Formula	Symmetry	Theory	Result
monoclinic C₄H₇BF₂N₂O₂	P2₁/c	r²SCAN+rVV10 shifted to the HSE06 gap	refractive index n (λ → ∞) 1.63; high-frequency relative permittivity 2.66; refractive index at 589 nm 1.67; birefringence in the long-wavelength limit 0.359; birefringence Δn at 589 nm 0.428; constringence 21
trigonal SrTiTeO₆	P3̄1c	r²SCAN shifted to the HSE06 gap	refractive index n (λ → ∞) 1.90; high-frequency relative permittivity 3.63; refractive index at 589 nm 1.94; birefringence in the long-wavelength limit 0.109; birefringence Δn at 589 nm 0.122; constringence 31
rhombohedral LaAc₃Al₄O₁₂	R3̄m	r²SCAN shifted to the HSE06 gap	refractive index n (λ → ∞) 1.99; high-frequency relative permittivity 3.97; refractive index at 589 nm 2.02; birefringence in the long-wavelength limit 0.001; birefringence Δn at 589 nm 0.001; constringence 54
CuSb2F12	P-1	r²SCAN+rVV10 shifted to the HSE06 gap	refractive index n (λ → ∞) 1.47; high-frequency relative permittivity 2.15; refractive index at 589 nm 1.47; birefringence in the long-wavelength limit 0.019; birefringence Δn at 589 nm 0.021; constringence 88
tetragonal Li₂CaPaSe₄	I4̄m2	r²SCAN shifted to the HSE06 gap	refractive index n (λ → ∞) 2.33; high-frequency relative permittivity 5.42; refractive index at 589 nm 2.47; birefringence in the long-wavelength limit 0.029; birefringence Δn at 589 nm 0.054; direct-transition absorption onset at α = 1 × 10⁴ cm⁻¹ 2.30 eV
La3AsS5Br2	Cc	r²SCAN+rVV10 shifted to the HSE06 gap	refractive index n (λ → ∞) 2.44; high-frequency relative permittivity 5.94; refractive index at 589 nm 2.57; birefringence in the long-wavelength limit 0.046; birefringence Δn at 589 nm 0.059; constringence 14
monoclinic Pb₂MnUO₆	C2/m	r²SCAN+U shifted to the HSE06 gap	refractive index n (λ → ∞) 2.35; high-frequency relative permittivity 5.54; refractive index at 589 nm 2.48; birefringence in the long-wavelength limit 0.069; birefringence Δn at 589 nm 0.057; direct-transition absorption onset at α = 1 × 10⁴ cm⁻¹ 2.89 eV
triclinic C₁₅H₁₇N₃O	P1̄	r²SCAN+rVV10 shifted to the HSE06 gap	refractive index n (λ → ∞) 1.81; high-frequency relative permittivity 3.28; refractive index at 589 nm 1.88; birefringence in the long-wavelength limit 0.340; birefringence Δn at 589 nm 0.406; constringence 16
AlOF	P41212	r²SCAN shifted to the HSE06 gap	refractive index n (λ → ∞) 1.53; high-frequency relative permittivity 2.34; refractive index at 589 nm 1.54; birefringence in the long-wavelength limit 0.018; birefringence Δn at 589 nm 0.018; constringence 98
Rb3Ac3HfO8	R-3m	r²SCAN shifted to the HSE06 gap	refractive index n (λ → ∞) 1.81; high-frequency relative permittivity 3.29; refractive index at 589 nm 1.85; birefringence in the long-wavelength limit 0.095; birefringence Δn at 589 nm 0.104; constringence 35
tetragonal RbAuC₂	P4/mmm	r²SCAN shifted to the HSE06 gap	refractive index n (λ → ∞) 1.96; high-frequency relative permittivity 3.86; refractive index at 589 nm 2.09; birefringence in the long-wavelength limit 0.688; birefringence Δn at 589 nm 0.901; direct-transition absorption onset at α = 1 × 10⁴ cm⁻¹ 3.09 eV
FrPbBiCl6	P312	r²SCAN shifted to the HSE06 gap + SOC	refractive index n (λ → ∞) 1.86; high-frequency relative permittivity 3.46; refractive index at 589 nm 1.93; birefringence in the long-wavelength limit 0.014; birefringence Δn at 589 nm 0.019; constringence 15
trigonal Ba₂SeICl	P3m1	r²SCAN+rVV10 shifted to the HSE06 gap	refractive index n (λ → ∞) 1.97; high-frequency relative permittivity 3.89; refractive index at 589 nm 2.04; birefringence in the long-wavelength limit 0.013; birefringence Δn at 589 nm 0.023; constringence 19
monoclinic KCr₅S₈	C2/m	r²SCAN shifted to the HSE06 gap	refractive index n (λ → ∞) 2.86; high-frequency relative permittivity 8.19; refractive index at 589 nm 3.36; birefringence in the long-wavelength limit 0.146; birefringence Δn at 589 nm 0.238; direct-transition absorption onset at α = 1 × 10⁴ cm⁻¹ 2.24 eV
monoclinic Cs₃SrCr₂Cl₉	C2	r²SCAN+U+rVV10 shifted to the HSE06 gap	refractive index n (λ → ∞) 1.76; high-frequency relative permittivity 3.11; refractive index at 589 nm 1.85; birefringence in the long-wavelength limit 0.031; birefringence Δn at 589 nm 0.080; direct-transition absorption onset at α = 1 × 10⁴ cm⁻¹ 2.49 eV
HgCd2F6	P42/mnm	r²SCAN shifted to the HSE06 gap	refractive index n (λ → ∞) 1.58; high-frequency relative permittivity 2.51; refractive index at 589 nm 1.60; birefringence in the long-wavelength limit 0.028; birefringence Δn at 589 nm 0.028; constringence 43